[DFT-r2SCAN] V2IrCo (space group R-3m) (remark: not the ground state; doubtful): volume of the conventional unit cell (hexagonal axes) = 158.4 Å³, number of formula units Z = 3
[DFT (LDA)] NiO (space group P4/nmm): conventional cell volume = 38.03 Å³, number of formula units Z = 2
[PET-OMat-S (machine-learned potential)] V5W4 (space group P-3m1): unit cell volume (Z = 1) = 131.1 Å³, volume per atom = 14.57 Å³
[MS0] In5Al3N8 (space group Cm): unit cell volume = 432.2 Å³, number of formula units Z = 2, volume per atom = 13.51 Å³
[DFT-r2SCAN] V3N (space group I-42m): volume of the conventional unit cell = 336.6 Å³, number of atoms in the cell = 32
[DFT-PBEsol] Li2BaMgP2O8 (space group P-3): volume of the unit cell (14 atoms) = 155.4 Å³
[DFT-r2SCAN] CrO2 (space group Pbcn): unit-cell volume = 111.5 Å³, number of formula units Z = 4
[DFT-r2SCAN] YCoGe2 (space group Cmcm): unit cell volume (Z = 4) = 280.3 Å³, volume per atom = 17.52 Å³
[DFT-r2SCAN] NaBiS2 (space group R-3m): cell volume (hexagonal axes, Z = 3) = 285.9 Å³, volume per atom = 23.82 Å³
[DFT-r2SCAN] La12MgCu5 (space group Immm): unit cell volume = 1095 Å³, number of formula units Z = 2
[rVV10] BaN2 (space group I4/mmm): volume of the unit cell (Z = 2) = 111.8 Å³
[DFT-HSE06] Ba3LaRuZnO8 (space group Amm2): conventional cell volume (Z = 2) = 425.1 Å³
[r²SCANh] Mg16Sn8Ge8BiP31 (space group P1): unit cell volume = 1516 Å³, number of formula units Z = 1, volume per atom = 23.68 Å³
[DFT (LDA)] antiperovskite Cr3GaN (space group Pm-3m): unit-cell volume = 52.60 Å³, number of formula units Z = 1
[DFT-HSE06] BaAgZn2 (space group R-3m): conventional cell volume (hexagonal axes, Z = 3) = 319.2 Å³
[PET-OMat-S (machine-learned potential)] ZrNiGe2 (space group Pmn2_1): unit cell volume = 132.5 Å³, number of atoms in the cell = 8
[PBE+U] GdRh2Ni8Si2 (space group P4/nmm): unit cell volume (Z = 2) = 333.8 Å³
[DFT (LDA)] SbH3 (space group Ama2): unit cell volume = 235.1 Å³, number of atoms in the cell = 16
[DFT-r2SCAN] Os2As3P (space group Pm): volume of the conventional unit cell = 98.88 Å³, number of formula units Z = 1
[DFT-r2SCAN] YHf2TaN4 (space group P6_3/mmc): unit-cell volume = 190.6 Å³, number of formula units Z = 2
[DFT-HSE06] LiSbTe2 (space group R-3m): unit cell volume (hexagonal axes, Z = 3) = 335.9 Å³
[DFT-PBE] La3IrSi (space group Pmc2_1): conventional cell volume = 271.8 Å³, number of formula units Z = 2
[BEEF-vdW] MoNi6Zn (space group P4/mmm): unit cell volume = 94.53 Å³, number of atoms in the cell = 8
[DFT (LDA)] AlB2-type ZrB2 (space group P6/mmm): unit cell volume (Z = 1) = 29.63 Å³, volume per atom = 9.877 Å³